At the r2SCAN meta-GGA level, Au3Bi5Sb in P31m, #157 shows a unit cell volume (Z = 1) of 253.2 Å³.
At the r2SCAN+U level, ZnMn4Fe2O7 in C2 shows a unit cell volume (Z = 2) of 296.5 Å³.